Computed values

Q: What does r2SCAN give for VCuS2 (P63/mmc, hexagonal)?
A: The E above hull is 134 meV atom⁻¹, the cohesive energy (E_coh) is 4.41 eV atom⁻¹ and the crystal density is 4.52 g/cm3.

Q: What does r2SCAN give for ScGdO3 (Pnma, orthorhombic)?
A: The E above hull is 0.0 meV atom⁻¹, the cohesive energy (E_coh) is 7.11 eV atom⁻¹ and the crystal density is 6.64 g/cm3.
In experiments on it, the density is 6.638 g/cm³ (perovskite, from unit-cell volume).

Q: What does r2SCAN+rVV10 give for BiLa2Cs3Te6 (C2/m, monoclinic)?
A: The E above hull is 8 meV atom⁻¹, the cohesive energy (E_coh) is 3.78 eV atom⁻¹, the crystal density is 5.42 g/cm3 and the formation enthalpy with spin-orbit coupling is -1.386 eV atom⁻¹.

Task: estimate the r2SCAN+rVV10 result for BaAcGaS4 (P21/m).
Answer: E above hull 0.0 meV atom⁻¹, cohesive energy (E_coh) 5.05 eV atom⁻¹, crystal density 5.04 g/cm3 and formation enthalpy with spin-orbit coupling -1.988 eV atom⁻¹

Task: estimate the r2SCAN+rVV10 result for RuHg2RbBr8 (P-1, triclinic).
Answer: E above hull 19 meV atom⁻¹, cohesive energy (E_coh) 2.47 eV atom⁻¹, crystal density 5.59 g/cm3 and formation enthalpy with spin-orbit coupling -0.731 eV atom⁻¹

Q: What does r2SCAN+rVV10 give for Au3K3As2 (R-3m, rhombohedral)?
A: The E above hull is 0.0 meV atom⁻¹, the cohesive energy (E_coh) is 3.08 eV atom⁻¹, the crystal density is 6.66 g/cm3 and the formation enthalpy with spin-orbit coupling is -0.534 eV atom⁻¹.

Task: estimate the r2SCAN+rVV10 result for C6H12Br2N4NiO2 (P21/c).
Answer: E above hull 145 meV atom⁻¹, cohesive energy (E_coh) 4.35 eV atom⁻¹ and crystal density 2.20 g/cm3

Q: What does r2SCAN give for TiMgBi2O6 (R3, rhombohedral)?
A: The E above hull is 14 meV atom⁻¹, the cohesive energy (E_coh) is 5.05 eV atom⁻¹, the crystal density is 7.72 g/cm3 and the formation enthalpy with spin-orbit coupling is -2.158 eV atom⁻¹.

Task: estimate the r2SCAN result for RhGaPdO6 (P42nm, tetragonal).
Answer: E above hull 48 meV atom⁻¹, cohesive energy (E_coh) 4.27 eV atom⁻¹ and crystal density 6.69 g/cm3

Q: What does r2SCAN+U give for PuCs2Br6 (Fm-3m, cubic)?
A: The E above hull is 0.0 meV atom⁻¹ and the crystal density is 4.71 g/cm3.

Q: What does r2SCAN+U give for NpAg2O4 (C2/m, monoclinic)?
A: The E above hull is 0.0 meV atom⁻¹ and the crystal density is 8.24 g/cm3.

Q: What does r2SCAN give for Hg3PbF8 (Pm-3m, cubic)?
A: The E above hull is 1 meV atom⁻¹, the cohesive energy (E_coh) is 2.79 eV atom⁻¹, the crystal density is 8.94 g/cm3 and the formation enthalpy with spin-orbit coupling is -1.805 eV atom⁻¹.